{"compound": "indium gallium aluminum arsenide InGa2Al3As6", "space_group": "P3m1", "system": "-1.6% axial strain in the [11-20] direction", "method": "r²SCAN", "electron effective mass m* [m_e]": 0.16}
{"compound": "thallium lead indium bromide Tl2PbIn2Br6", "space_group": "C2/m", "method": "r2SCAN+rVV10", "electron effective mass m* [m_e]": 0.36}
{"compound": "Yb2MgS4", "space_group": "Fd-3m", "method": "r²SCAN", "electron effective mass m* [m_e]": 8.60}
{"compound": "rubidium potassium silver fluoride Rb4K3AgF8", "space_group": "R-3m", "method": "r²SCAN", "electron effective mass m* [m_e]": 0.66}
{"compound": "dysprosium copper tungsten oxide DyCuW2O8", "space_group": "P-1", "method": "r²SCAN", "electron effective mass m* [m_e]": 1.70}
{"compound": "AlAsSiS", "space_group": "P3m1", "system": "+0.5% (0001) biaxial strain", "method": "optB88-vdW", "electron effective mass m* [m_e]": 0.57}
{"compound": "potassium strontium iodide K2SrI4", "space_group": "C2/m", "method": "GGA-PBEsol", "remark": "doubtful", "electron effective mass m* [m_e]": 0.33}
{"compound": "Ag2SiSe3", "space_group": "Cc", "method": "r2SCAN+rVV10", "electron effective mass m* [m_e]": 0.23}